DFT results

Ba4(CN2)N2 (Pnma); r2SCAN shifted to the HSE06 gap; theoretical optical absorption onset relative to Eg: 0.34 eV; absorption threshold for vertical transitions at α = 10 μm⁻¹: 2.68 eV; 589 nm absorption coefficient due to k-conserving transitions: 0.00 per μm; photovoltaic efficiency limit of a 0.5 μm film from direct optical transitions: 13.5 %
KTlSc2S4 (P-6m2); r2SCAN shifted to the HSE06 gap; theoretical optical absorption onset relative to Eg: 1.22 eV; absorption threshold for vertical transitions at α = 10 μm⁻¹: 3.67 eV; 589 nm absorption coefficient due to k-conserving transitions: 0.00 per μm; photovoltaic efficiency limit of a 0.5 μm film from direct optical transitions: 1.2 %
ordered MgTe0.2Se0.8 (P3m1); r2SCAN+rVV10 shifted to the HSE06 gap; theoretical optical absorption onset relative to Eg: 1.03 eV; absorption threshold for vertical transitions at α = 10 μm⁻¹: 4.55 eV; 589 nm absorption coefficient due to k-conserving transitions: 0.00 per μm; photovoltaic efficiency limit of a 0.5 μm film from direct optical transitions: 2.6 %
Cs2CuPuI6 (C2/m); r2SCAN+rVV10 shifted to the HSE06 gap; theoretical optical absorption onset relative to Eg: 0.07 eV; absorption threshold for vertical transitions at α = 10 μm⁻¹: 4.46 eV; 589 nm absorption coefficient due to k-conserving transitions: 0.00 per μm; photovoltaic efficiency limit of a 0.5 μm film from direct optical transitions: 8.4 %
BaAg2SnSe2S2 (C2); r2SCAN+rVV10 shifted to the HSE06 gap; theoretical optical absorption onset relative to Eg: 1.27 eV; absorption threshold for vertical transitions at α = 10 μm⁻¹: 2.89 eV; 589 nm absorption coefficient due to k-conserving transitions: 0.44 per μm; photovoltaic efficiency limit of a 0.5 μm film from direct optical transitions: 8.4 %
Mg2(O2)F5 (Cmmm); r2SCAN shifted to the HSE06 gap; theoretical optical absorption onset relative to Eg: 0.03 eV; absorption threshold for vertical transitions at α = 10 μm⁻¹: 2.46 eV; 589 nm absorption coefficient due to k-conserving transitions: 0.00 per μm; photovoltaic efficiency limit of a 0.5 μm film from direct optical transitions: 17.1 %
anti-Ruddlesden–Popper Ca4As2O; r2SCAN shifted to the HSE06 gap; theoretical optical absorption onset relative to Eg: 0.26 eV; absorption threshold for vertical transitions at α = 10 μm⁻¹: 2.92 eV; 589 nm absorption coefficient due to k-conserving transitions: 0.00 per μm; photovoltaic efficiency limit of a 0.5 μm film from direct optical transitions: 15.5 %
Na4ScPu3Se8 (R-3m); r2SCAN+rVV10 shifted to the HSE06 gap; theoretical optical absorption onset relative to Eg: 0.00 eV; absorption threshold for vertical transitions at α = 10 μm⁻¹: 2.66 eV; 589 nm absorption coefficient due to k-conserving transitions: 3.3 per μm; photovoltaic efficiency limit of a 0.5 μm film from direct optical transitions: 22.2 %
LiSrP (P-6m2); r2SCAN shifted to the HSE06 gap; theoretical optical absorption onset relative to Eg: 0.34 eV; absorption threshold for vertical transitions at α = 10 μm⁻¹: 2.42 eV; 589 nm absorption coefficient due to k-conserving transitions: 5.9 per μm; photovoltaic efficiency limit of a 0.5 μm film from direct optical transitions: 20.9 %
K3ZrSe3 (C2/m); r2SCAN+rVV10 shifted to the HSE06 gap; theoretical optical absorption onset relative to Eg: 0.34 eV; absorption threshold for vertical transitions at α = 10 μm⁻¹: 3.35 eV; 589 nm absorption coefficient due to k-conserving transitions: 4.0 per μm; photovoltaic efficiency limit of a 0.5 μm film from direct optical transitions: 23.1 %
Rb2HgF5 (C2/c); r2SCAN shifted to the HSE06 gap; theoretical optical absorption onset relative to Eg: 0.05 eV; absorption threshold for vertical transitions at α = 10 μm⁻¹: 3.79 eV; 589 nm absorption coefficient due to k-conserving transitions: 0.36 per μm; photovoltaic efficiency limit of a 0.5 μm film from direct optical transitions: 16.0 %
RaSr2Bi2 (P-3m1); r2SCAN shifted to the HSE06 gap with spin–orbit coupling; theoretical optical absorption onset relative to Eg: 0.19 eV; absorption threshold for vertical transitions at α = 10 μm⁻¹: 1.66 eV; 589 nm absorption coefficient due to k-conserving transitions: 22 per μm; photovoltaic efficiency limit of a 0.5 μm film from direct optical transitions: 26.9 %
UH8C14O6 (C2/m); r2SCAN+rVV10 shifted to the HSE06 gap; theoretical optical absorption onset relative to Eg: 0.28 eV; absorption threshold for vertical transitions at α = 10 μm⁻¹: 3.10 eV; 589 nm absorption coefficient due to k-conserving transitions: 0.00 per μm; photovoltaic efficiency limit of a 0.5 μm film from direct optical transitions: 3.9 %
RbNaTcO4 (I-4); r2SCAN shifted to the HSE06 gap; theoretical optical absorption onset relative to Eg: 0.23 eV; 589 nm absorption coefficient due to k-conserving transitions: 0.00 per μm; photovoltaic efficiency limit of a 0.5 μm film from direct optical transitions: 3.7 %
RbCo2SnCl8 (R-3); r2SCAN+U+rVV10 shifted to the HSE06 gap; theoretical optical absorption onset relative to Eg: 1.52 eV; absorption threshold for vertical transitions at α = 10 μm⁻¹: 2.81 eV; 589 nm absorption coefficient due to k-conserving transitions: 0.00 per μm; photovoltaic efficiency limit of a 0.5 μm film from direct optical transitions: 3.6 %
La2SbS5Br (Pnma); r2SCAN shifted to the HSE06 gap; theoretical optical absorption onset relative to Eg: 0.08 eV; absorption threshold for vertical transitions at α = 10 μm⁻¹: 2.24 eV; 589 nm absorption coefficient due to k-conserving transitions: 0.00 per μm; photovoltaic efficiency limit of a 0.5 μm film from direct optical transitions: 18.4 %
KGaI2 (Cm); r2SCAN+rVV10 shifted to the HSE06 gap; theoretical optical absorption onset relative to Eg: 0.07 eV; absorption threshold for vertical transitions at α = 10 μm⁻¹: 3.19 eV; 589 nm absorption coefficient due to k-conserving transitions: 0.00 per μm; photovoltaic efficiency limit of a 0.5 μm film from direct optical transitions: 10.2 %
Li2CaCeS4 (P2/m); r2SCAN shifted to the HSE06 gap; theoretical optical absorption onset relative to Eg: 0.37 eV; absorption threshold for vertical transitions at α = 10 μm⁻¹: 2.91 eV; 589 nm absorption coefficient due to k-conserving transitions: 0.00 per μm; photovoltaic efficiency limit of a 0.5 μm film from direct optical transitions: 11.6 %
Cs2Pd3Se4 (Fmmm); r2SCAN+rVV10 shifted to the HSE06 gap; theoretical optical absorption onset relative to Eg: 0.27 eV; absorption threshold for vertical transitions at α = 10 μm⁻¹: 2.40 eV; 589 nm absorption coefficient due to k-conserving transitions: 3.5 per μm; photovoltaic efficiency limit of a 0.5 μm film from direct optical transitions: 17.5 %
NaLiNb2Te4 (P-3m1); r2SCAN shifted to the HSE06 gap; theoretical optical absorption onset relative to Eg: 0.34 eV; 589 nm absorption coefficient due to k-conserving transitions: 31 per μm; photovoltaic efficiency limit of a 0.5 μm film from direct optical transitions: 20.4 %
Li3PrAs2 (P-3m1); r2SCAN shifted to the HSE06 gap (remark: 4f levels left out); theoretical optical absorption onset relative to Eg: 0.80 eV; absorption threshold for vertical transitions at α = 10 μm⁻¹: 1.55 eV; 589 nm absorption coefficient due to k-conserving transitions: 26 per μm; photovoltaic efficiency limit of a 0.5 μm film from direct optical transitions: 7.3 %
VHSe2 (R3m); r2SCAN+rVV10 shifted to the HSE06 gap; theoretical optical absorption onset relative to Eg: 0.96 eV; absorption threshold for vertical transitions at α = 10 μm⁻¹: 2.46 eV; 589 nm absorption coefficient due to k-conserving transitions: 0.00 per μm; photovoltaic efficiency limit of a 0.5 μm film from direct optical transitions: 7.8 %
NiHCl4 (P-1); r2SCAN+U+rVV10 shifted to the HSE06 gap; theoretical optical absorption onset relative to Eg: 0.10 eV; absorption threshold for vertical transitions at α = 10 μm⁻¹: 3.43 eV; 589 nm absorption coefficient due to k-conserving transitions: 0.00 per μm; photovoltaic efficiency limit of a 0.5 μm film from direct optical transitions: 3.8 %
HgBeTe2 (Pna2_1); r2SCAN+rVV10 shifted to the HSE06 gap; theoretical optical absorption onset relative to Eg: 0.14 eV; absorption threshold for vertical transitions at α = 10 μm⁻¹: 2.68 eV; 589 nm absorption coefficient due to k-conserving transitions: 1.5 per μm; photovoltaic efficiency limit of a 0.5 μm film from direct optical transitions: 20.3 %
Na3YPu2Se6 (C2/m); r2SCAN+rVV10 shifted to the HSE06 gap; theoretical optical absorption onset relative to Eg: 0.69 eV; absorption threshold for vertical transitions at α = 10 μm⁻¹: 3.46 eV; 589 nm absorption coefficient due to k-conserving transitions: 0.00 per μm; photovoltaic efficiency limit of a 0.5 μm film from direct optical transitions: 9.3 %
PrErS3 (P2_1/m); r2SCAN shifted to the HSE06 gap (remark: 4f levels left out); theoretical optical absorption onset relative to Eg: 0.87 eV; absorption threshold for vertical transitions at α = 10 μm⁻¹: 3.42 eV; 589 nm absorption coefficient due to k-conserving transitions: 0.54 per μm; photovoltaic efficiency limit of a 0.5 μm film from direct optical transitions: 11.9 %
GaAsSeS3 (P1); r2SCAN+rVV10 shifted to the HSE06 gap; theoretical optical absorption onset relative to Eg: 0.61 eV; absorption threshold for vertical transitions at α = 10 μm⁻¹: 3.14 eV; 589 nm absorption coefficient due to k-conserving transitions: 0.00 per μm; photovoltaic efficiency limit of a 0.5 μm film from direct optical transitions: 4.7 %
Cu2ZrS3 (C2/m); r2SCAN shifted to the HSE06 gap; theoretical optical absorption onset relative to Eg: 0.37 eV; absorption threshold for vertical transitions at α = 10 μm⁻¹: 2.28 eV; 589 nm absorption coefficient due to k-conserving transitions: 6.9 per μm; photovoltaic efficiency limit of a 0.5 μm film from direct optical transitions: 21.4 %
TlVCl6 (R-3); r2SCAN+rVV10 shifted to the HSE06 gap; theoretical optical absorption onset relative to Eg: 0.14 eV; absorption threshold for vertical transitions at α = 10 μm⁻¹: 1.79 eV; 589 nm absorption coefficient due to k-conserving transitions: 37 per μm; photovoltaic efficiency limit of a 0.5 μm film from direct optical transitions: 25.0 %
PbWO4I (C2/m); r2SCAN+rVV10 shifted to the HSE06 gap; theoretical optical absorption onset relative to Eg: 0.21 eV; absorption threshold for vertical transitions at α = 10 μm⁻¹: 2.93 eV; 589 nm absorption coefficient due to k-conserving transitions: 0.00 per μm; photovoltaic efficiency limit of a 0.5 μm film from direct optical transitions: 13.6 %
CsAu2PSe4 (I222); r2SCAN+rVV10 shifted to the HSE06 gap; theoretical optical absorption onset relative to Eg: 0.45 eV; absorption threshold for vertical transitions at α = 10 μm⁻¹: 3.06 eV; 589 nm absorption coefficient due to k-conserving transitions: 0.33 per μm; photovoltaic efficiency limit of a 0.5 μm film from direct optical transitions: 13.8 %
FeNpTiO6 (P42nm); r2SCAN+U shifted to the HSE06 gap; theoretical optical absorption onset relative to Eg: 0.04 eV; absorption threshold for vertical transitions at α = 10 μm⁻¹: 1.85 eV; photovoltaic efficiency limit of a 0.5 μm film from direct optical transitions: 25.2 %